DFT results

## Sr2NF (space group R-3m)
r2SCAN meta-GGA results
vibrational free energy (50 K): 36 meV/atom
vibrational free energy (100 K): 33 meV/atom
vibrational free energy (200 K): 16 meV/atom
vibrational free energy (298 K): -11 meV/atom
vibrational free energy (600 K): -137 meV/atom
vibrational free energy (1000 K): -362 meV/atom